{"compound": "FeRhPtCu", "space_group": "F4̄3m", "method": "r²SCAN", "unit cell volume [Å³]": 213.0, "number of atoms in the cell": 16}
{"compound": "CdSn₂SSe₂", "space_group": "P3m1", "method": "PET-OMAD-S (machine-learned potential)", "volume of the unit cell [Å³]": 144.2, "number of formula units Z": 1}
{"compound": "NaMnCl3", "space_group": "R-3", "method": "SevenNet-0 (machine-learned potential)", "cell volume V (hexagonal axes, Z = 6) [Å³]": 719.4}
{"compound": "CdIr₂Sn₂", "space_group": "P3̄m1", "method": "CHGNet 0.3.0 (machine-learned potential)", "cell volume [Å³]": 101.1, "number of atoms in the cell": 5}
{"compound": "Be₂NiO₄", "space_group": "R3̄m", "method": "r2SCAN+rVV10", "unit cell volume (hexagonal axes) [Å³]": 179.3, "number of atoms in the cell": 21, "volume per atom [Å³]": 8.540}
{"compound": "SnGeSi₂O₈", "space_group": "C2", "method": "PBE+D3(BJ)", "unit cell volume (24 atoms) [Å³]": 331.4}
{"compound": "IrGe", "space_group": "P2₁3", "method": "r²SCAN", "volume of the unit cell [Å³]": 116.7, "number of formula units Z": 4}
{"compound": "SrLa₂As₂", "space_group": "P4/mbm", "method": "r2SCAN+rVV10", "unit cell volume [Å³]": 288.9, "number of formula units Z": 2}